Computed values

We ran DFT-PBEsol on ThCd2 [P6/mmm] (remark: doubtful) and found that its electronic density of states near the Fermi level (within about 0.2 eV) is 0.804 states/eV per atom and its average electron speed at the Fermi level is 4.742 10⁵ m/s. When Y3AgIn intermetallic [Cmcm, #63] is calculated with DFT-r2SCAN, the mean atoms-in-molecules (AIM) charge on Y is 1.23 e, the mean atoms-in-molecules (AIM) charge on Ag is -1.53 e and the mean atoms-in-molecules (AIM) charge on In is -1.90 e. When CaAu(SeO3)2 [C2/c, #15] is calculated with DFT-r2SCAN, the m_e* along b is 4.7 m₀. When Sc4MgRhGa2 [R-3m] is calculated with DFT-r2SCAN, the Re(ε) at 633 nm is 0.79 and the optical dielectric constant (imaginary part, 633 nm) is 21. We ran DFT-r2SCAN on a dilute Co solute in W5CoB18 [P3m1] and found that its solution energy E_sol of the solute is 1.79 eV, its dopant solution enthalpy ΔH_sol at the solid solubility limit is 2.37 eV and its impurity relaxation volume Ω_rel is -1.5 Å^3. When the double perovskite Ca2FeOsO6(010) surface (terminated by a half layer of O over a half layer of O, Ca, O, FeOs, O, Ca, 2 O, 2 O and Ca) is calculated with r2SCAN+U, the energy of filled surface states above the top of the valence band is 0.11 eV, the E_CBM − E_SS (lowest unoccupied surface state) is 0.32 eV and the average surface stress (f_xx + f_yy)/2 (positive in tension) is 0.2 N/m. We ran DFT-r2SCAN on Pd5PtAl2 intermetallic [Pbam, #55] and found that its absorption cross section per unit volume of a small sphere in water from 400 to 700 nm is 13 μm²/μm³ and its absorption cross section per unit volume of a small sphere in water from 700 to 1350 nm is 5.1 μm²/μm³. When Rb3Pa2H2O5 [I4/mmm, #139] is calculated with DFT-r2SCAN, the degree of spin polarization of the current is 100 %. We ran DFT-r2SCAN on the (10-1) surface plane of lithium copper oxide LiCuO2 [C2/m, #12] and found that its E_vac − E_VBM is 6.2 eV. When HgCdSBr [Cmmm, #65] is calculated with DFT-HSE06, the unit-cell edge length a is 9.829 Å, the lattice parameter b is 17.587 Å and the c-axis length is 5.370 Å. When La7Zn intermetallic [Fm-3m, #225] is calculated with DFT-r2SCAN, the La 5d orbital occupancy per atom is 2.4, the E_F-referenced center of mass of the occupied La 5d partial DOS is -0.94 eV, the La 4f orbital occupancy per atom is 0.1, the E_F-referenced center of mass of the occupied La 4f partial DOS is -0.61 eV, the Zn 3d orbital occupancy per atom is 10 and the E_F-referenced center of mass of the occupied Zn 3d partial DOS is -6.82 eV. When Ni2Pd8Cu [C2/m] is calculated with DFT-r2SCAN, the atomic volume is 14 Å3/atom. When the (21-34) surface plane of yttrium iridium oxide Y3IrO6 [R-3, #148] (terminated by YO2 over YIrO2) is calculated with DFT-r2SCAN, the outward shift δz of outer Y atoms with respect to mid-slab is -0.34 Å. We ran DFT-HSE06 on In4P3Bi [P-43m, #215] (on the lattice of In4As3Bi) and found that its calculated energy band gap is 0.0 eV. When CaLa2Y4 intermetallic [R-3m, #166] is calculated with DFT-r2SCAN, the net spin moment is 0.0 μB/atom. In the lab, unstrained FeB (Pnma) shows a band gap of 0 eV (a metal, no gap). When FeB [Cmcm] (+6.75% shear strain between [100] and [001]) is calculated with BEEF-vdW, the calculated energy band gap is 0.0 eV.